Calculated properties

Calculations on Al3VO6 [R-3] with r²SCAN+U, quasi-harmonic to first order, at constant pressure, with the electrons' part, if any yield a heat capacity at constant pressure at 300 K by r2SCAN+U of 168 J/(mol K). Calculations on Sn3AsSCl [P21/m] with r²SCAN+rVV10 yield an energy above hull of 58 meV/atom, a cohesive energy of 3.43 eV/atom, a states at Fermi level of 0.006 per eV per atom, an unenhanced Sommerfeld coefficient of 0.084 mJ/(mol K²), a density of 5.27 g/cm³ and a formation energy with spin-orbit coupling of -0.445 eV/atom.